First-principles data

r²SCAN+rVV10 with HSE06 band edges run on trigonal tellurium in P3121, lithium interstitial defect, in the growth that favours it most finished: formation energy (EF = Eg/2) = 0.78 eV
r²SCAN+rVV10 with HSE06 band edges run on antifluorite sodium selenide, sodium self-interstitial, in the growth that favours it most finished: formation energy (EF = Eg/2) = -0.70 eV
r²SCAN+rVV10 with HSE06 band edges run on BaZnSnS4 in Fdd2, Ba vacancy, site 8a at 0 0 0.5, in the growth that favours it most (remark: further charges may be stable) finished: formation energy (EF = Eg/2) = 1.77 eV
r²SCAN with HSE06 band edges run on inverse spinel MgGa2O4 in Imma, Ce on Mg's site, in the growth that favours it most (remark: further charges may be stable) finished: formation energy (EF = Eg/2) = 1.25 eV
r²SCAN with HSE06 band edges run on rhombohedral barium zirconium oxide (Ba2Zr7O16) in R-3, vacant zirconium site, site 18f at 0.0 0.37 0.88, in the growth that favours it most finished: formation energy (EF = Eg/2) = 2.83 eV
r²SCAN with HSE06 band edges run on CsCdP3O9 in Pnma, interstitial H, in the growth that favours it most finished: formation energy (EF = Eg/2) = 1.20 eV
r²SCAN with HSE06 band edges run on tetragonal silver mercury gallium sulfide (AgHg2GaS4) in I-42m, mercury-on-silver antisite defect, in the growth that favours it most finished: formation energy (EF = Eg/2) = -0.36 eV
r²SCAN with HSE06 band edges run on monoclinic ordered AgAlSe1.5S0.5 in C2, selenium-on-sulfur antisite defect, in the growth that favours it most finished: formation energy (EF = Eg/2) = -0.03 eV
r²SCAN with HSE06 band edges run on tetragonal silver copper gallium selenide (AgCuGa2Se4) in I-4, vacant selenium site, in the growth that favours it most finished: formation energy (EF = Eg/2) = 1.55 eV
r²SCAN with HSE06 band edges run on monoclinic Au2(Se2O5)(SeO3)2 in C2/c, nitrogen atom occupying an oxygen lattice site, site 8f at 0.1 0.01 0.5, in equilibrium with the phases into which the crystal would decompose finished: formation energy (EF = Eg/2) = 4.07 eV
r²SCAN with HSE06 band edges run on hexagonal barium niobium oxide (Ba4Nb2O9) in P63/m, oxygen self-interstitial, in the growth that favours it most (remark: further charges may be stable) finished: formation energy (EF = Eg/2) = 0.37 eV
r²SCAN+rVV10 with HSE06 band edges run on orthorhombic ordered Ga0.2Al0.8Sb in Imm2, magnesium atom occupying a gallium lattice site, in the growth that favours it most finished: formation energy (EF = Eg/2) = 0.17 eV
r²SCAN+rVV10 with HSE06 band edges run on Ge2SiAs3 in C2/m, Si vacancy, in the growth that favours it most (remark: further charges may be stable) finished: formation energy (EF = Eg/2) = 1.41 eV
r²SCAN+rVV10 with HSE06 band edges run on MgCd4Te5 in I-4m2, N on Te's site, site 4f at 0 0.5 0.05, in the growth that favours it most finished: formation energy (EF = Eg/2) = 2.13 eV
r²SCAN+rVV10 with HSE06 band edges run on BaAg2SnSe4 in I222, Sn on Ba's site, in the growth that favours it most (remark: further charges may be stable) finished: formation energy (EF = Eg/2) = 0.77 eV
r²SCAN with HSE06 band edges run on TiSi2O6 in C2/c, P on Si's site, in the growth that favours it most finished: formation energy (EF = Eg/2) = -1.22 eV
r²SCAN+rVV10 with HSE06 band edges run on rhombohedral potassium beryllium phosphide (K4BeP2) in R-3m, copper atom occupying a beryllium lattice site, in the growth that favours it most (remark: further charges may be stable) finished: formation energy (EF = Eg/2) = 0.18 eV
r²SCAN+rVV10 with HSE06 band edges run on trigonal AgInP2Se6 in P-31c, vacant silver site, in the growth that favours it most (remark: further charges may be stable) finished: formation energy (EF = Eg/2) = -0.05 eV
r²SCAN with HSE06 band edges run on cubic magnesium tin oxide (Mg6SnO8) in Fm-3m, hydrogen interstitial defect, in the growth that favours it most (remark: further charges may be stable; The perfect crystal gains by a distortion that a defect or a carrier set off in another calculation, so it is probably unstable at 0 K, and these numbers are for the undistorted form) finished: formation energy (EF = Eg/2) = 0.62 eV
r²SCAN with HSE06 band edges run on monoclinic BaTe4O9 in C2/c, tellurium self-interstitial, in the growth that favours it most (remark: further charges may be stable) finished: formation energy (EF = Eg/2) = 2.60 eV
r²SCAN with HSE06 band edges run on CaZrV2O8 in I-4m2, V vacancy, site 2b at 0 0 0.5, in the growth that favours it most finished: formation energy (EF = Eg/2) = 6.06 eV
r²SCAN with HSE06 band edges run on orthorhombic scandium(III) selenide (Sc2Se3) in Fddd, hydrogen interstitial defect, in the growth that favours it most finished: formation energy (EF = Eg/2) = 1.42 eV
r²SCAN with HSE06 band edges run on tetragonal magnesium boron nitride (Mg3BN3) in P4/mmm, aluminum atom occupying a magnesium lattice site, site 1a at 0 0 0, in the growth that favours it most finished: formation energy (EF = Eg/2) = 0.07 eV
r²SCAN with HSE06 band edges run on triclinic BaAl2(P2O7)2 in P-1, nitrogen atom occupying an oxygen lattice site, site 2i at 0.32 0.37 0.24, in the growth that favours it most finished: formation energy (EF = Eg/2) = 2.09 eV